With r²SCAN, we obtain for Ti2TaVO8 (Cmm2, No. 35) (remark: another spin order may be lower) a magnetic moment per formula unit of 2.00 μB.
Calculations on loellingite FeAs2 with r²SCAN yield a total spin moment of 0.00 μB/formula unit.
With HSE06, we obtain for CaGeN2 (R-3m) a magnetic moment per formula unit of 0.00 μB.
With r²SCAN, we obtain for Mn3RuIr12 (P4/mmm, No. 123) a total magnetic moment of 0.00 μB/formula unit.
With r²SCAN, we obtain for LuW5B4 (Pmmm, No. 47) a magnetic moment per formula unit of 0.00 μB.
With mBEEF, we obtain for TiNb2Mn3 (P4/mmm, No. 123) a net moment of 0.00 μB per formula unit.
Calculations on MnScInAlO6 (P3m1) with r²SCAN (remark: the magnetic order is undecided) yield a magnetic moment of 0.00 μB per formula unit.
Calculations on IrInSn (F-43m, No. 216) with r²SCAN yield a total spin moment of 0.00 μB per formula unit.
With r2SCAN+rVV10, we obtain for Pb2TeO5 (C2/c, No. 15) a magnetic moment of 0.00 μB per formula unit.
Calculations on NaPbMnH6 (F-43m, No. 216) with GGA-PBEsol (remark: another spin order may be lower) yield a magnetic moment per formula unit of 2.00 μB.
Calculations on MnFePt6 (Fm-3m, No. 225) with GGA-PBE (remark: another spin order may be lower) yield a magnetic moment of 8.71 μB/formula unit.
Calculations on K4AuIn12Bi10 (I-43m, No. 217) with r2SCAN+rVV10 yield a total magnetic moment of 0.00 μB/formula unit.